Computed values

Zr₆SiP₂ in P-62m by DFT-r2SCAN → unit cell volume (Z = 1) 171.5 Å³
MoAlSi in P3212 by DFT-PBEsol → unit cell volume 126.5 Å³, number of formula units Z 3, volume per atom 14.06 Å³
Mo₂C (dimolybdenum carbide) in P-3m1 by LAK → unit cell volume 38.60 Å³, number of formula units Z 1, volume per atom 12.87 Å³
Ni₄SnSi₃ in Cmm2 by OFR2 → unit cell volume 202.9 Å³, number of formula units Z 2